We ran r2SCAN on ZnIr5Hf4 [P4/mmm, #123] and found that its mean atoms-in-molecules (AIM) charge on Hf is 1.81 e, its mean atoms-in-molecules (AIM) charge on Ir is -1.54 e and its mean atoms-in-molecules (AIM) charge on Zn is 0.45 e.
When CsRb2PaS4 [C2/m] is calculated with r2SCAN+rVV10, the mean atoms-in-molecules (AIM) charge on Cs is 0.77 e, the mean atoms-in-molecules (AIM) charge on Rb is 0.81 e, the mean atoms-in-molecules (AIM) charge on Pa is 2.35 e and the mean atoms-in-molecules (AIM) charge on S is -1.18 e.